r²SCAN with spin–orbit coupling run on Rb₂CrBrCl₃ in Aea2 finished: orbital moment of Br for c-axis magnetisation = 0.000 μB
r²SCAN with spin–orbit coupling run on MnPdCu₂ in Pmmn finished: Cu orbital moment for magnetization along the b axis = 0.004 μB, Cu orbital moment for magnetization along the a axis = 0.006 μB
r²SCAN with spin–orbit coupling run on HfTiFeIr in F-43m finished: Hf orbital moment for magnetization along the a axis = -0.020 μB, Ti orbital moment for magnetization along the a axis = -0.041 μB, Fe orbital moment for magnetization along the a axis = 0.014 μB, Ir orbital moment for magnetization along the a axis = 0.032 μB
r²SCAN with spin–orbit coupling run on HfVFe in Imma finished: Hf orbital moment for magnetization along the a axis = -0.002 μB
r²SCAN with spin–orbit coupling run on Ti₂VIr in P4/mmm finished: orbital moment of Ti for c-axis magnetisation = -0.007 μB, orbital moment of V for c-axis magnetisation = -0.003 μB, Ti orbital moment for magnetization along the a axis = -0.002 μB, V orbital moment for magnetization along the a axis = -0.010 μB, Ir orbital moment for magnetization along the a axis = -0.002 μB
r²SCAN with spin–orbit coupling run on hollandite-type MnO₂ finished: Mn orbital moment for magnetization along the a axis = -0.015 μB
r²SCAN with spin–orbit coupling run on Na8VP4 in Fd-3m finished: V orbital moment for magnetization along the a axis = -0.024 μB
r²SCAN with spin–orbit coupling run on Hf₄VN₄ in I4/m finished: orbital moment of V for c-axis magnetisation = -0.028 μB
r²SCAN with spin–orbit coupling run on CrMnRhGa in F-43m finished: Cr orbital moment for magnetization along the a axis = -0.007 μB, Mn orbital moment for magnetization along the a axis = 0.011 μB, Rh orbital moment for magnetization along the a axis = 0.013 μB
r²SCAN with spin–orbit coupling run on LaMn₃Rh₄O₁₂ in Im-3 finished: Mn orbital moment for magnetization along the a axis = -0.005 μB
r²SCAN with spin–orbit coupling run on VRuRhGa in F-43m finished: V orbital moment for magnetization along the a axis = -0.003 μB, Ru orbital moment for magnetization along the a axis = 0.015 μB, Rh orbital moment for magnetization along the a axis = -0.012 μB
r²SCAN with spin–orbit coupling run on AgNi₂S₄ in Fd-3m finished: Ag orbital moment for magnetization along the a axis = 0.004 μB, Ni orbital moment for magnetization along the a axis = 0.024 μB
r²SCAN with spin–orbit coupling run on Ti₃Co₂Rh in P4/mmm finished: orbital moment of Co for c-axis magnetisation = 0.041 μB, orbital moment of Rh for c-axis magnetisation = -0.001 μB, Co orbital moment for magnetization along the a axis = 0.040 μB
r²SCAN with spin–orbit coupling run on Na₃VBr₆ in C2 finished: V orbital moment for magnetization along the b axis = -0.031 μB
r²SCAN with spin–orbit coupling run on SrMnC in P4/nmm finished: orbital moment of Mn for c-axis magnetisation = 0.019 μB
r²SCAN with spin–orbit coupling run on Y₂CoIrAl in Imm2 finished: orbital moment of Co for c-axis magnetisation = 0.066 μB, Co orbital moment for magnetization along the b axis = 0.094 μB
r²SCAN with spin–orbit coupling run on MgCrB₄ in P6/mmm finished: Cr orbital moment for magnetization along the a axis = -0.021 μB
r²SCAN with spin–orbit coupling run on AgCuVO₄ in I-4 finished: orbital moment of Cu for c-axis magnetisation = 0.085 μB, Cu orbital moment for magnetization along the a axis = 0.030 μB
r²SCAN with spin–orbit coupling run on Ta₂FeCo in Amm2 finished: Co orbital moment for magnetization along the a axis = 0.038 μB
r²SCAN with spin–orbit coupling run on GaTiV₃Se₈ in R3m finished: orbital moment of Ti for c-axis magnetisation = -0.005 μB, orbital moment of V for c-axis magnetisation = -0.021 μB, Ti orbital moment for magnetization along the a axis = -0.004 μB, V orbital moment for magnetization along the a axis = -0.014 μB
r²SCAN with spin–orbit coupling run on La₃Fe₄Si₄ in I-43m finished: La orbital moment for magnetization along the a axis = -0.002 μB, Fe orbital moment for magnetization along the a axis = 0.068 μB
r²SCAN with spin–orbit coupling run on FeRhGe2 in Pmc21 finished: Fe orbital moment for magnetization along the a axis = 0.061 μB, Rh orbital moment for magnetization along the a axis = 0.003 μB, Rh orbital moment for magnetization along the b axis = 0.001 μB
r²SCAN with spin–orbit coupling run on NiPt₂Zn in Cmmm finished: Pt orbital moment for magnetization along the b axis = 0.030 μB
r²SCAN with spin–orbit coupling run on Fe₂CoGaN in P4/mmm finished: orbital moment of Co for c-axis magnetisation = 0.069 μB, orbital moment of Ga for c-axis magnetisation = -0.001 μB, orbital moment of N for c-axis magnetisation = 0.002 μB